{"compound": "triclinic PtTeClF", "space_group": "P-1, triclinic", "method": "vdW-DF-cx", "unit cell volume (Z = 2) [Å³]": 164.3}